SrCaLaBiO6 in P-4n2; r2SCAN meta-GGA (remark: has imaginary modes); softest phonon mode frequency (negative if unstable) -173 cm-1; phonon cutoff frequency 711 cm-1; highest zone-center longitudinal optical phonon frequency 711 cm-1
BaLaMgSbO6 in #216; r2SCAN meta-GGA (remark: has imaginary modes); softest phonon mode frequency (negative if unstable) -181 cm-1; phonon cutoff frequency 763 cm-1
Sr2CaWN4 in #31; r2SCAN meta-GGA (remark: has imaginary modes); softest phonon mode frequency (negative if unstable) -10 cm-1; phonon cutoff frequency 896 cm-1; highest zone-center longitudinal optical phonon frequency 891 cm-1
PdTaF6 in I4/mmm; r2SCAN meta-GGA (remark: has imaginary modes); softest phonon mode frequency (negative if unstable) -39 cm-1; phonon cutoff frequency 696 cm-1
Ba2AsF7 in #15; r2SCAN meta-GGA (remark: has imaginary modes); softest phonon mode frequency (negative if unstable) -32 cm-1; phonon cutoff frequency 594 cm-1; highest zone-center longitudinal optical phonon frequency 594 cm-1
In5Cl9 in R-3c; r2SCAN+rVV10 (remark: has imaginary modes); softest phonon mode frequency (negative if unstable) -30 cm-1; phonon cutoff frequency 319 cm-1; highest zone-center longitudinal optical phonon frequency 315 cm-1
schafarzikite (FeSb2O4); r2SCAN+U (remark: has imaginary modes); softest phonon mode frequency (negative if unstable) -78 cm-1; phonon cutoff frequency 731 cm-1
SnNbO4 in #8; r2SCAN meta-GGA (remark: has imaginary modes); softest phonon mode frequency (negative if unstable) -40 cm-1; phonon cutoff frequency 890 cm-1; highest zone-center longitudinal optical phonon frequency 863 cm-1